Calculated properties

| Compound | Space group | System | Theory | Remark | Result | lab value |
|---|---|---|---|---|---|---|
| tetragonal Au2CdI4 | I-42m | - | LDA+SOC | without LO-TO splitting | highest optical phonon frequency at Γ 150 cm^-1 | - |
| rhombohedral Sc3GaO6 | R-3 | - | r²SCAN | - | maximum phonon frequency 726 cm^-1; frequency of the highest longitudinal optical (LO) mode at the Γ point 726 cm^-1; ⟨ωph⟩ 378 cm^-1; Debye temp. (from avg. phonon frequency) 725 K; max. phononic bandgap width 13 cm^-1; zero-point energy 70.3 meV/atom | - |
| InGaAsSb | P21/m | - | PBEsol | - | softest optical mode frequency at q = 0 (negative if unstable) 16.92 cm^-1 | - |
| wurtzite Si0.5Ge0.5 | P63mc | external pressure of 6 GPa | HSE06 | - | calculated electronic band gap 0.9 eV | Si0.5Ge0.5 (alloy, amorphous): optical gap 1.43 eV (film, hydrogenated a-Si,Ge:H, about 50 at.% Ge, magnetron sputtered, Tauc plot) |
| orthorhombic Cu3SbTe4 | Pmn21 | - | HSE06 | - | calculated band gap in the presence of spin-orbit coupling 0.00 eV | - |
| monoclinic CuF2 | C2/m | - | r²SCAN+U | - | formation energy per atom -1.9 eV/atom | CuF2 (P21/c): formation enthalpy -126.9 kcal/mol (298 K) |
| Zn0.943Sn0.057Se | F-43m | random alloy | r²SCAN | - | mean separation between nearest-neighbor zinc and selenium atoms 2.46 Å; mean separation between nearest-neighbor tin and selenium atoms 2.83 Å | - |
| tetragonal Ti6MoWCo4 | I4/mmm | - | SevenNet-0 (machine-learned potential) | - | speed of sound (shear waves, polycrystal) 1.346 km s⁻¹; elastic Debye temperature θD 189.2 K | - |